{"compound": "C18H18O6Zn", "space_group": "C2", "method": "r2SCAN+rVV10", "hole mass (along b) [m_e]": 1.4, "hole mass (at 19° from the normal to the ab plane) [m_e]": 8.5, "hole mass (at 19° from a) [m_e]": 34}